Computed values

ordered MgSe0.5Te0.5 (R-3m) (+0.5% uniaxial strain parallel to [1-100]) was studied in r2SCAN meta-GGA, where its mean transverse strain equals -0.111 %.